La3AlS6 (P3m1) by DFT-PBEsol (remark: without LO-TO splitting) -> top optical phonon 350 cm⁻¹
Zn4SeS3 (P-43m, #215) by r2SCAN+rVV10, harmonic -> lowest optical phonon at Γ (negative if imaginary) by r2SCAN 82 cm⁻¹, highest phonon at Γ without the LO shift by r2SCAN 317 cm⁻¹, lowest phonon among the waves that double the cell (negative if imaginary) by r2SCAN 61 cm⁻¹, most imaginary phonon (negative, or 0 if there is none) by r2SCAN 0 cm⁻¹, top of the phonon spectrum by r2SCAN 336 cm⁻¹, mean phonon frequency by r2SCAN 201 cm⁻¹
β-calcium nitride, N self-interstitial, Δμ at the growth limit of lowest defect ΔHf by r2SCAN with HSE06 band edges -> formation energy with Fermi level in mid gap 1.04 eV
Ba2Zn3Si4 (C2/m, #12) by DFT (r2SCAN) -> unscreened plasma energy of free electrons 2.19 eV, least unscreened plasma energy over polarisations 1.63 eV, lowest plasmon 12.57 eV, sunlight absorbed by an opaque piece 48 %, daylight through a 10 nm film 23 %, width of hyperbolic range 0.00 eV
Y4Ir7Ga6 (Im-3m) by DFT (r2SCAN) -> colour CIELAB (L*) 74, colour CIELAB (a*) -2, colour CIELAB (b*) -4, colour CIELAB (C*) 4
Y2ZnSe4 spinel by r2SCAN+rVV10 and r2SCAN -> electron Frohlich coupling 0.785, electron polaron binding 22 meV, electron polaron mass 0.23 m_e, hole Frohlich coupling 1.44, hole polaron binding 41 meV, hole polaron mass 1.1 m_e
Zn3Mn5O8 (P63mc, #186) by r2SCAN+U -> magnetisation with spins free to turn 0.14 T, lead of the lowest order, collinear or not, over parallel spins 103 meV per magnetic atom
Na3CdH5 (I4/mcm, #140) by rev-vdW-DF2 -> calculated smallest direct gap 3.608 eV
Zr5Pb3O (P63/mcm, #193) by DFT (r2SCAN) -> percent change of axes for 1 percent of volume (a) 0.32, percent change of axes for 1 percent of volume (c) 0.36
BiSbTe3 (R3m, #160) by HSE06 with spin–orbit coupling -> undoped carriers of each sign (300 K) 1.3e+18 per cm³, undoped carriers of each sign (600 K) 1e+19 per cm³, undoped carriers of each sign (900 K) 3e+19 per cm³
Ba2OI2 (Ibam, #72) by DFT (r2SCAN) -> calculated band gap 3.39 eV
Zr4Zn2C (Fd-3m, #227) by DFT (r2SCAN) -> mean Bader charge (Zr) 1.17 e, mean Bader charge (Zn) -1.24 e, mean Bader charge (C) -2.18 e
Ag2CdO4 (I41/a, #88) by DFT (r2SCAN) -> percent change of axes for 1 percent of volume (a) 0.37, percent change of axes for 1 percent of volume (c) 0.27
Sr3Ta2MoO9 (P-3m1) by DFT (r2SCAN) -> Curie temperature 421 K, mean field temperature 520 K, Curie Weiss temperature 520 K, magnon bandwidth 203 meV
Ac2VN3 (C2/c, #15) by DFT (r2SCAN) -> calculated band gap 0.00 eV
ScAu4Al3 (R-3m, #166) by DFT (r2SCAN) -> absorption of a small sphere in water (400 to 700 nm) 15 μm²/μm³, absorption of a small sphere in water (700 to 1350 nm) 3.9 μm²/μm³
CaScCu2Ge2 (P-3m1, #164) by HSE12 -> lowest optical phonon at the zone centre (negative if imaginary) 48.13 cm⁻¹
K2IBr (R-3m, #166) by r2SCAN+rVV10 -> highest phonon frequency 156 cm-1, highest longitudinal phonon frequency at gamma 156 cm-1, mean phonon frequency 88 cm-1, Debye temperature of the mean phonon frequency 169 K, widest phonon gap 16 cm-1, zero point energy 16.3 meV/atom
Sn4As2Se (Cmcm, #63) by r2SCAN+rVV10 -> volume 25.5 Å³ per atom
Ta3Co2Cu3 (P-62m, #189) by BLYP -> calculated band gap 0.00 eV
Ba2BiInSe5 (Cmc21), Se vacancy, site 4a at 0 0.5 0.91 by hybrid DFT (HSE06) (remark: further charges may be stable) -> transition level above valence band (+2/0) 1.02 eV, transition level below conduction band (+2/0) 0.76 eV
ZB indium arsenide by r2SCAN+D4 -> bulk modulus 59 GPa [measured: bulk modulus 59.2 GPa (4-coordinated)]
CaSi(BO3)2 (R-3) by DFT (r2SCAN) -> net moment 0.00 μB per atom
Co2NiRh (I-4m2) by r2SCAN with spin–orbit coupling -> spin magnetisation 1.40 T